Calculated properties

MACE-MPA-0 (machine-learned potential) gives AlIn2P2As in #156 a cell volume of 152.8 Å³ and a number of formula units Z of 1.

r²SCAN+U predicts that LiMnSbO4 in P4/nmm has a volume of the unit cell of 163.1 Å³, a number of formula units Z of 2 and a volume per atom of 11.65 Å³.